DFT results

| formula | symmetry | functional | result |
|---|---|---|---|
| tetragonal CaGa₂Ni₂ | I4/mmm | DFT (r2SCAN) | PDOS(EF) of calcium 3d orbitals per eV per atom of Ca 0.33; PDOS(EF) of nickel 3d orbitals per eV per atom of Ni 0.46; PDOS(EF) of gallium 4s orbitals per eV per atom of Ga 0.047; PDOS(EF) of gallium 4p orbitals per eV per atom of Ga 0.43 |
| orthorhombic Au₄Sr₂Zn₅ | Fmmm | DFT (r2SCAN) | PDOS(EF) of strontium 4d orbitals per eV per atom of Sr 0.69; PDOS(EF) of gold 5d orbitals per eV per atom of Au 0.055; PDOS(EF) of zinc 3d orbitals per eV per atom of Zn 0.007 |
| orthorhombic Ba₂Ga₃Sn | Fmmm | DFT (r2SCAN) | PDOS(EF) of barium 5d orbitals per eV per atom of Ba 0.41; PDOS(EF) of gallium 4s orbitals per eV per atom of Ga 0.003; PDOS(EF) of gallium 4p orbitals per eV per atom of Ga 0.22; PDOS(EF) of tin 5s orbitals per eV per atom of Sn 0.006; PDOS(EF) of tin 5p orbitals per eV per atom of Sn 0.22 |
| hexagonal Ca₃Ge₅ | P-62m | DFT (r2SCAN) | PDOS(EF) of calcium 3d orbitals per eV per atom of Ca 0.36; PDOS(EF) of germanium 4s orbitals per eV per atom of Ge 0.025; PDOS(EF) of germanium 4p orbitals per eV per atom of Ge 0.31 |
| Sc2Mn3Si5 | Ibam | DFT (r2SCAN) | PDOS(EF) of scandium 3d orbitals per eV per atom of Sc 0.24; PDOS(EF) of manganese 3d orbitals per eV per atom of Mn 0.42; PDOS(EF) of silicon 3p orbitals per eV per atom of Si 0.073 |
| monoclinic Ba₃In₂Si₄ | C2/m | DFT (r2SCAN) | PDOS(EF) of barium 5d orbitals per eV per atom of Ba 0.15; PDOS(EF) of indium 5s orbitals per eV per atom of In 0.013; PDOS(EF) of indium 5p orbitals per eV per atom of In 0.032; PDOS(EF) of silicon 3p orbitals per eV per atom of Si 0.23 |
| orthorhombic Ir₂W | Cmcm | DFT (r2SCAN) | PDOS(EF) of tungsten 5d orbitals per eV per atom of W 0.70; PDOS(EF) of iridium 5d orbitals per eV per atom of Ir 0.47 |
| RhZr2Te4 | C2/m | r2SCAN+rVV10 | PDOS(EF) of rhodium 4d orbitals per eV per atom of Rh 1.13; PDOS(EF) of zirconium 4d orbitals per eV per atom of Zr 0.83; PDOS(EF) of tellurium 5s orbitals per eV per atom of Te 0.027; PDOS(EF) of tellurium 5p orbitals per eV per atom of Te 0.27 |
| cubic IrMnTiZn | F-43m | DFT (r2SCAN) | PDOS(EF) of titanium 3d orbitals per eV per atom of Ti 0.91; PDOS(EF) of manganese 3d orbitals per eV per atom of Mn 0.74; PDOS(EF) of iridium 5d orbitals per eV per atom of Ir 0.25; PDOS(EF) of zinc 3d orbitals per eV per atom of Zn 0.012 |
| Ti4Se5S | C2/m | DFT (r2SCAN) | PDOS(EF) of titanium 3d orbitals per eV per atom of Ti 0.78; PDOS(EF) of selenium 4p orbitals per eV per atom of Se 0.14; PDOS(EF) of sulfur 3p orbitals per eV per atom of S 0.020 |
| monoclinic Cu₅Ga₂S₇ | C2 | DFT (r2SCAN) | PDOS(EF) of copper 3d orbitals per eV per atom of Cu 0.71; PDOS(EF) of gallium 4s orbitals per eV per atom of Ga 0.011; PDOS(EF) of gallium 4p orbitals per eV per atom of Ga 0.047; PDOS(EF) of sulfur 3p orbitals per eV per atom of S 0.61 |
| hexagonal C | P6₃/mmc | r2SCAN+rVV10 | PDOS(EF) of carbon 2p orbitals per eV per atom of C 0.012 |